Calculated properties

With SevenNet-l3i5 (machine-learned potential), we obtain for tetragonal PdIn$_{2}$F$_{5}$ (P4/mmm) an average volume per atom of 18.7 Å³/atom.

Calculations on triclinic CaPdVO$_{5}$ (P$\bar{1}$) with DFT (r2SCAN) yield an average volume per atom of 12.7 Å³/atom.

Calculations on monoclinic SrMn$_{2}$O(PO$_{4}$)$_{2}$ (C2) with r2SCAN+U yield an average volume per atom of 12.6 Å³/atom.

Calculations on orthorhombic Mn$_{5}$CuGe$_{2}$ (Amm2) (-2% [010] uniaxial strain) with DFT (PBEsol) yield an average volume per atom of 11.6 Å³/atom.